Zn2Au6Cu in P42/mnm by r2SCAN -> CIE L* 88, CIELAB a* 6, CIELAB yellow-blue coordinate b* 17, chroma (C*_ab) 18
SnAu3Sr in I4mm by r2SCAN -> CIE L* 86, CIELAB a* -7, CIELAB yellow-blue coordinate b* 9, chroma (C*_ab) 11
Ga4YLi in P-6m2 by r2SCAN -> CIE L* 81, CIELAB a* 2, CIELAB yellow-blue coordinate b* 0.00, chroma (C*_ab) 2
NiCaAs2 in P4/nmm by r2SCAN -> CIE L* 79, CIELAB a* 3, CIELAB yellow-blue coordinate b* 9, chroma (C*_ab) 9
SnAlPd2 in P4/mmm by r2SCAN -> CIE L* 85, CIELAB a* 0.00, CIELAB yellow-blue coordinate b* 9, chroma (C*_ab) 9
CsCl-type OsHf by r2SCAN -> CIE L* 77, CIELAB a* -1, CIELAB yellow-blue coordinate b* -5, chroma (C*_ab) 5
PtNiFeMo in I-4m2 by r2SCAN -> CIE L* 81, CIELAB a* 3, CIELAB yellow-blue coordinate b* -2, chroma (C*_ab) 3
La2PdAu in P21/m by r2SCAN -> CIE L* 74, CIELAB a* 5, CIELAB yellow-blue coordinate b* 6, chroma (C*_ab) 8
AlZn2Pt3 in Cmmm by r2SCAN -> CIE L* 77, CIELAB a* 4, CIELAB yellow-blue coordinate b* 8, chroma (C*_ab) 9
PtW4Ta5 in P4/mmm by r2SCAN -> CIE L* 79, CIELAB a* 2, CIELAB yellow-blue coordinate b* 5, chroma (C*_ab) 6
Mg3IrAl3Ge2 in P-62m by r2SCAN -> CIE L* 77, CIELAB a* -6, CIELAB yellow-blue coordinate b* 4, chroma (C*_ab) 7
AlCo5 in Cmmm by r2SCAN -> CIE L* 82, CIELAB a* 1
Ni2MgH3 in Cmce by r2SCAN -> CIE L* 59, CIELAB a* 0.00, CIELAB yellow-blue coordinate b* -10, chroma (C*_ab) 10
Au4ScSi2 in Cmmm by r2SCAN -> CIE L* 78, CIELAB a* 4, CIELAB yellow-blue coordinate b* 1, chroma (C*_ab) 4
In4CuPt2 in R-3m by r2SCAN -> CIE L* 85, CIELAB a* 0.00, CIELAB yellow-blue coordinate b* 11, chroma (C*_ab) 11
Nb2CoAl3 in P63/mmc by r2SCAN -> CIE L* 78, CIELAB a* 0.00, CIELAB yellow-blue coordinate b* 2, chroma (C*_ab) 2
Ni5Yb in P6/mmm by r2SCAN -> CIE L* 82, CIELAB a* 2, CIELAB yellow-blue coordinate b* 2, chroma (C*_ab) 3
InTl2Se3 in C2/c by r2SCAN+rVV10 -> CIE L* 69, CIELAB a* 2, CIELAB yellow-blue coordinate b* 5, chroma (C*_ab) 6
LuCuSi in P63/mmc by r2SCAN -> CIE L* 80, CIELAB a* 1, CIELAB yellow-blue coordinate b* 22, chroma (C*_ab) 22
Rh3EuB2 in P6/mmm by r2SCAN -> CIE L* 76, CIELAB a* 0.00, CIELAB yellow-blue coordinate b* 8, chroma (C*_ab) 8
PaCoON in P4/mmm by r2SCAN -> CIE L* 64, CIELAB a* -3, CIELAB yellow-blue coordinate b* 1, chroma (C*_ab) 3
RhLi2 in P6/mmm by r2SCAN -> CIE L* 86, CIELAB a* 0.00, CIELAB yellow-blue coordinate b* 0.00, chroma (C*_ab) 0.00
Ni7As2Te in I4/mmm by r2SCAN -> CIE L* 75, CIELAB a* 3, CIELAB yellow-blue coordinate b* 10, chroma (C*_ab) 10
ZnVY2N in P4/mmm by r2SCAN -> CIE L* 77, CIELAB a* 3, CIELAB yellow-blue coordinate b* 4, chroma (C*_ab) 5
GaPt4Sr2Sb3 in P-4m2 by r2SCAN -> CIE L* 77, CIELAB a* -4, CIELAB yellow-blue coordinate b* 11, chroma (C*_ab) 12
Zn4CuRh5 in P4/mmm by r2SCAN -> CIE L* 76, CIELAB a* 0.00, CIELAB yellow-blue coordinate b* -3, chroma (C*_ab) 3
Al5CuPt6 in Immm by r2SCAN -> CIE L* 73, CIELAB a* 4, CIELAB yellow-blue coordinate b* -4, chroma (C*_ab) 6
Fe4YP12 in Im-3 by r2SCAN -> CIE L* 74, CIELAB a* 1, CIELAB yellow-blue coordinate b* 1, chroma (C*_ab) 2
MgCu2-type Pt2Ba by r2SCAN -> CIE L* 82, CIELAB a* -10, CIELAB yellow-blue coordinate b* 16, chroma (C*_ab) 19